DFT results

Within r²SCAN, ScTi4S8 (R-3m, rhombohedral) (remark: the magnetic order is undecided) is found to have a site magnetic moment (max.) of 0.05 μB, a spontaneous magnetization of 0.01 T, a magnitude of the spin polarization at the Fermi level of 2 % and an energy of the lowest non-ferromagnetic order relative to the ferromagnetic state of 0.0 meV per magnetic atom. Within r²SCAN, BaTi2Bi2 (I4/mmm, tetragonal) is found to have a site magnetic moment (max.) of 1.44 μB, a spontaneous magnetization of 0.00 T, a magnitude of the spin polarization at the Fermi level of 0.00 % and an energy of the lowest non-ferromagnetic order relative to the ferromagnetic state of -29 meV per magnetic atom. Within r2SCAN+U, Ti2V(PO4)3 (R-3c, rhombohedral) (remark: the magnetic order is undecided) is found to have a site magnetic moment (max.) of 2.33 μB, a spontaneous magnetization of 0.11 T and an energy of the lowest non-ferromagnetic order relative to the ferromagnetic state of -11 meV per magnetic atom. Within r2SCAN+U, ZnPtCrO3 (P3m1, trigonal) (remark: the magnetic order is undecided) is found to have a site magnetic moment (max.) of 2.47 μB, a spontaneous magnetization of 0.05 T, a magnitude of the spin polarization at the Fermi level of 0.00 % and an energy of the lowest non-ferromagnetic order relative to the ferromagnetic state of 0.0 meV per magnetic atom.